{"formula": "Hf5Si3B", "sg": "P63/mcm", "xc": "DFT (r2SCAN)", "density [g/cm³]": 10.91, "cohesive energy [eV/atom]": 6.59, "states at Fermi level [per eV per atom]": 0.573}